Simulation summary

strontium yttrium silver telluride (SrYAgTe3) (No. 11)
functional: r²SCAN+rVV10 shifted to the HSE06 gap
calculated E_onset − Eg: 0.61 eV
direct absorption onset at α = 10 μm⁻¹: 2.84 eV
direct contribution to the absorption coefficient at 589 nm: 1.5 per μm
theoretical maximum power conversion efficiency of a 0.5 μm thick solar cell from direct absorption: 16.6 %

platinum iridium oxide (Pt2IrO6) (No. 12)
functional: r²SCAN+rVV10 shifted to the HSE06 gap
calculated E_onset − Eg: 0.15 eV
direct absorption onset at α = 10 μm⁻¹: 1.94 eV
direct contribution to the absorption coefficient at 589 nm: 16 per μm
theoretical maximum power conversion efficiency of a 0.5 μm thick solar cell from direct absorption: 24.3 %

indium chromium tin chloride (InCrSnCl6) (No. 149)
functional: r²SCAN+U+rVV10 shifted to the HSE06 gap
calculated E_onset − Eg: 0.07 eV
direct absorption onset at α = 10 μm⁻¹: 2.51 eV
direct contribution to the absorption coefficient at 589 nm: 0.00 per μm
theoretical maximum power conversion efficiency of a 0.5 μm thick solar cell from direct absorption: 18.0 %

Zr2La2O5Te2 (No. 139)
functional: r²SCAN shifted to the HSE06 gap+SOC
calculated E_onset − Eg: 0.60 eV
direct absorption onset at α = 10 μm⁻¹: 3.26 eV
direct contribution to the absorption coefficient at 589 nm: 1.6 per μm
theoretical maximum power conversion efficiency of a 0.5 μm thick solar cell from direct absorption: 15.2 %

copper indium hafnium sulfide (CuInHfS3) (No. 11)
functional: r²SCAN shifted to the HSE06 gap
calculated E_onset − Eg: 0.42 eV
direct absorption onset at α = 10 μm⁻¹: 2.56 eV
direct contribution to the absorption coefficient at 589 nm: 3.7 per μm
theoretical maximum power conversion efficiency of a 0.5 μm thick solar cell from direct absorption: 22.4 %

NaCoMnSe3 (P21/m)
functional: r²SCAN shifted to the HSE06 gap
calculated E_onset − Eg: 0.54 eV
direct absorption onset at α = 10 μm⁻¹: 1.14 eV
direct contribution to the absorption coefficient at 589 nm: 26 per μm
theoretical maximum power conversion efficiency of a 0.5 μm thick solar cell from direct absorption: 11.2 %

TlIrCl6 (C2)
functional: r²SCAN+rVV10 shifted to the HSE06 gap
calculated E_onset − Eg: 0.12 eV
direct absorption onset at α = 10 μm⁻¹: 2.44 eV
direct contribution to the absorption coefficient at 589 nm: 0.00 per μm
theoretical maximum power conversion efficiency of a 0.5 μm thick solar cell from direct absorption: 15.3 %

lithium mercury plutonium oxide (LiHgPuO5) (No. 15)
functional: r²SCAN shifted to the HSE06 gap
calculated E_onset − Eg: 0.24 eV
direct absorption onset at α = 10 μm⁻¹: 2.98 eV
direct contribution to the absorption coefficient at 589 nm: 0.00 per μm
theoretical maximum power conversion efficiency of a 0.5 μm thick solar cell from direct absorption: 7.6 %